At the Boltzmann equation in PET-MAD, on a structure that the potential relaxed and DFT didn't level, Cu₆In₃Lu₂O₁₂Sc (#162) (temperature: 300, grain: 50) shows a maximum directional lattice thermal conductivity κ_lat at room temperature (BTE with MLIP force constants) of 12.09 W/(m K), a Boltzmann-transport lattice thermal conductivity κl along the poorest-conducting direction at room temperature from a machine-learned force field of 8.20 W/(m K), a ratio of maximum to minimum directional lattice thermal conductivity at room temperature from the Boltzmann transport equation with a machine learning interatomic potential of 1.47, a directionally averaged lattice thermal conductivity κL of the isotopically pure crystal at room temperature from the phonon BTE with an ML potential of 10.92 W/(m K), a mean relative phonon linewidth at room temperature (BTE, machine-learning potential) of 1.44 % and a Γ_4ph/Γ_total of heat-carrying modes (300 K, BTE, ML potential) of 11.5 %.